DFT results

Q: What does PET-OMat-S (machine-learned potential) give for Co$_2$IrVTa (Cmmm, No. 65)?
A: The unit cell volume is 265.8 Å³ and the number of atoms in the cell is 20.

Q: What does r²SCAN+D4 give for AuSbTe (Pca21)?
A: The unit cell volume is 343.1 Å³, the number of atoms in the cell is 12 and the volume per atom is 28.59 Å³.